zinc-blende tin monocarbide (SnC)
functional: r²SCAN
mean linear thermal expansion coefficient at 300 K: 4.097 10⁻⁶/K
mean Grüneisen parameter at 300 K: 0.889
heat capacity at constant pressure at 300 K: 36.78 J/(mol K)
entropy at 298.15 K: 39.56 J/(mol K)

InAlPBi in P2221
functional: PET-OMAD-S (machine-learned potential)
lowest optical phonon at the zone centre (negative if imaginary): 29.33 cm⁻¹
mean linear thermal expansion coefficient at 300 K: 5.968 10⁻⁶/K
mean Grüneisen parameter at 300 K: 0.671
heat capacity at constant pressure at 300 K: 92.44 J/(mol K)
entropy at 298.15 K: 147.12 J/(mol K)

CaAu2Zn2Ga2 in R-3m
functional: r²SCAN
energy above hull: 53 meV/atom
cohesive energy: 2.92 eV/atom
states at Fermi level: 0.31 per eV per atom
unenhanced Sommerfeld coefficient: 5.11 mJ/(mol K²)
density: 8.69 g/cm³
formation energy with spin-orbit coupling: -0.432 eV/atom

MnGaAm3S7 in P63
functional: r²SCAN
energy above hull: 14 meV/atom
cohesive energy: 4.41 eV/atom
states at Fermi level: 0.47 per eV per atom
unenhanced Sommerfeld coefficient: 13.4 mJ/(mol K²)
density: 6.80 g/cm³
formation energy with spin-orbit coupling: -1.634 eV/atom

Ba2PtSb3 in Fmmm
functional: r2SCAN+rVV10
energy above hull: 101 meV/atom
cohesive energy: 4.10 eV/atom
states at Fermi level: 0.45 per eV per atom
unenhanced Sommerfeld coefficient: 6.42 mJ/(mol K²)
density: 7.08 g/cm³
formation energy with spin-orbit coupling: -0.926 eV/atom

MnPd2Te2 in Ibam
functional: r²SCAN
energy above hull: 146 meV/atom
cohesive energy: 3.53 eV/atom
states at Fermi level: 0.37 per eV per atom
unenhanced Sommerfeld coefficient: 4.35 mJ/(mol K²)
density: 8.38 g/cm³
formation energy with spin-orbit coupling: -0.320 eV/atom

Li6Sb2S7 in C2/m
functional: r²SCAN
energy above hull: 66 meV/atom
cohesive energy: 3.33 eV/atom
states at Fermi level: 0.06 per eV per atom
unenhanced Sommerfeld coefficient: 2.2 mJ/(mol K²)
density: 2.91 g/cm³
formation energy with spin-orbit coupling: -0.975 eV/atom

MgTiIrGa in F-43m
functional: GGA-PBEsol
lowest optical phonon at the zone centre (negative if imaginary): 156.5 cm⁻¹
mean linear thermal expansion coefficient at 300 K: 10.29 10⁻⁶/K
mean Grüneisen parameter at 300 K: 1.956
heat capacity at constant pressure at 300 K: 92.36 J/(mol K)
entropy at 298.15 K: 117.00 J/(mol K)
birefringence (extraordinary less ordinary index): 0.000

Ni5Al3Si2 in Cmcm
functional: r²SCAN
energy above hull: 30 meV/atom
cohesive energy: 4.91 eV/atom
states at Fermi level: 0.33 per eV per atom
unenhanced Sommerfeld coefficient: 7.7 mJ/(mol K²)
density: 5.89 g/cm³

La3TiAl8 in R3m
functional: r²SCAN
energy above hull: 102 meV/atom
cohesive energy: 4.19 eV/atom
states at Fermi level: 0.49 per eV per atom
unenhanced Sommerfeld coefficient: 13.9 mJ/(mol K²)
density: 4.47 g/cm³

V2IrNi2Si4 in P3m1, +2% uniaxial strain along [0001], other dimensions held
functional: PBEsol+DMFT
electronic heat capacity coefficient γ: 40.149 mJ/(mol K²)

CoMn in P3m1
functional: PBEsol+DMFT
electronic heat capacity coefficient γ: 13.404 mJ/(mol K²)